Simulation summary

Li2CrSnF6 in P1
functional: r2SCAN+U
magnitude of the Cr spin magnetic moment with spin-orbit coupling: 3.05 μ_B

trigonal NaTlMoBr6 in P-31c
functional: r2SCAN+U+rVV10
magnitude of the Tl spin magnetic moment with spin-orbit coupling: 0.21 μ_B
magnitude of the Mo spin magnetic moment with spin-orbit coupling: 2.23 μ_B

tetragonal Ta4Mo3Cr in P4/mmm
functional: DFT (r2SCAN)
magnitude of the Cr spin magnetic moment with spin-orbit coupling: 1.01 μ_B
total spin moment (SOC included): 0.63 μB per formula unit

monoclinic K3CmV2O8 in P2_1/m
functional: DFT (r2SCAN)
absolute local spin moment on curium including SOC: 6.20 μ_B

monoclinic Th2PuS3 in C2/m
functional: DFT (r2SCAN)
magnitude of the Pu spin magnetic moment with spin-orbit coupling: 4.72 μ_B

tetragonal HfTiInAl in P4mm
functional: DFT (r2SCAN)
magnitude of the Ti spin magnetic moment with spin-orbit coupling: 0.35 μ_B
total spin moment (SOC included): 0.48 μB per formula unit

tetragonal RbCmS4 in P4/nbm
functional: r2SCAN+rVV10
absolute local spin moment on curium including SOC: 6.56 μ_B

monoclinic CuZn2TeO6 in P2_1/c
functional: DFT (r2SCAN)
magnitude of the Cu spin magnetic moment with spin-orbit coupling: 0.66 μ_B

orthorhombic NpOCl2 in Immm
functional: r2SCAN+rVV10
magnitude of the Np spin magnetic moment with spin-orbit coupling: 2.32 μ_B

rhombohedral Na4YPu3S8 in R-3m
functional: DFT (r2SCAN)
magnitude of the Pu spin magnetic moment with spin-orbit coupling: 4.56 μ_B
total spin moment (SOC included): 14.55 μB per formula unit

trigonal RbAgNpCl6 in P-31c
functional: r2SCAN+U
magnitude of the Np spin magnetic moment with spin-orbit coupling: 2.74 μ_B
total spin moment (SOC included): 2.87 μB per formula unit

rhombohedral KPuN2 in R-3m
functional: DFT (r2SCAN)
magnitude of the Pu spin magnetic moment with spin-orbit coupling: 2.98 μ_B
magnitude of the N spin magnetic moment with spin-orbit coupling: 0.30 μ_B
total spin moment (SOC included): 2.85 μB per formula unit

Eu4PdPt3 in Pmm2
functional: DFT (r2SCAN)
magnitude of the Eu spin magnetic moment with spin-orbit coupling: 6.68 μ_B
total spin moment (SOC included): 27.52 μB per formula unit

Ca4PuSe5 in I4/mmm
functional: r2SCAN+rVV10
magnitude of the Pu spin magnetic moment with spin-orbit coupling: 5.03 μ_B

triclinic LiHg2CdF8 in P-1
functional: DFT (r2SCAN)
magnitude of the Hg spin magnetic moment with spin-orbit coupling: 0.15 μ_B
total spin moment (SOC included): 0.96 μB per formula unit

ZrNi5Pt6 in Cmmm
functional: DFT (r2SCAN)
magnitude of the Pt spin magnetic moment with spin-orbit coupling: 0.21 μ_B
total spin moment (SOC included): 4.92 μB per formula unit